Computed values

With PBEsol+D3(BJ), we obtain for rock-salt strontium monotelluride in #225 a cell volume V of 275.7 Å³ and a number of formula units Z of 4.

Calculations on Zn4NiAu in #123 with HSE yield a cell volume V (6 atoms) of 84.52 Å³.

Calculations on U2MoWN8 in #139 with SevenNet-0 (machine-learned potential) yield a cell volume V of 267.1 Å³ and a number of formula units Z of 2.

With GGA-PBE, we obtain for SnGeO4 in #65 a cell volume V of 136.4 Å³, a number of formula units Z of 2 and a volume per atom of 11.37 Å³.

With MACE-MPA-0 (machine-learned potential), we obtain for PtNi3GeSi3 in Pm a cell volume V of 106.5 Å³ and a number of formula units Z of 1.

With HSE06+D3(BJ), we obtain for SbClBr2 in #1 a cell volume V of 264.6 Å³ and a number of formula units Z of 2.

Calculations on WMoO6 in #103 with GGA-PBE yield a cell volume V of 221.0 Å³ and a number of formula units Z of 2.

Calculations on Co4CuNi3P4 in #121 with r²SCAN yield a cell volume V of 259.3 Å³, a number of formula units Z of 2 and a volume per atom of 10.80 Å³.

Calculations on Ca2(O2)Cl2 in #12 with r²SCAN+rVV10 yield a cell volume V of 235.1 Å³, a number of atoms in the cell of 12 and a volume per atom of 19.59 Å³.

Calculations on Ba3Lu4O9 in #155 with r²SCAN+D3(BJ)-ATM yield a cell volume V (hexagonal axes, Z = 3) of 770.3 Å³.

Calculations on PdMg3 in #221 with GGA-PBE yield a cell volume V of 74.17 Å³, a number of formula units Z of 1 and a volume per atom of 18.54 Å³.

With r²SCAN, we obtain for KTc(SO4)2 in #148 a cell volume V (hexagonal axes, 36 atoms) of 479.2 Å³ and a volume per atom of 13.31 Å³.

Calculations on calcium dioxide in #15 with r²SCAN+D3(BJ)-ATM yield a cell volume V (Z = 4) of 146.3 Å³.

With r²SCAN+rVV10, we obtain for Ca5PbSe6 in C2/m a cell volume V (Z = 2) of 634.3 Å³.

With optPBE-vdW, we obtain for strontium zirconium trioxide in #74 a cell volume V of 285.2 Å³, a number of formula units Z of 4 and a volume per atom of 14.26 Å³.

With r²SCAN+rVV10, we obtain for AgCu2I4 in #111 a cell volume V of 219.5 Å³, a number of atoms in the cell of 7 and a volume per atom of 31.36 Å³.

Calculations on CeNi2 in #227 with GGA-PBE yield a cell volume V (24 atoms) of 372.5 Å³.

With r²SCAN+rVV10, we obtain for Mg5Se3S2 in Immm a cell volume V of 383.0 Å³, a number of formula units Z of 2 and a volume per atom of 19.15 Å³.

With r²SCAN+U, we obtain for LiNiMnO4 in Imma a cell volume V of 268.0 Å³ and a number of atoms in the cell of 28.

With GGA-PBE, we obtain for CoFePtNi in Pmmm a cell volume V (4 atoms) of 49.76 Å³.

With GGA-PBEsol, we obtain for Ba2SrZrTi2O9 in #164 a cell volume V (15 atoms) of 194.5 Å³.

Calculations on alpha-NiS in P63/mmc with LDA yield a cell volume V (4 atoms) of 49.68 Å³.

With PET-MAD-S 1.6 (machine-learned potential), we obtain for FrHO in #36 a cell volume V of 236.0 Å³, a number of formula units Z of 4 and a volume per atom of 19.67 Å³.

Calculations on AgInCr2O8 in #82 with GGA-PBE (remark: doubtful) yield a cell volume V of 286.2 Å³ and a number of atoms in the cell of 24.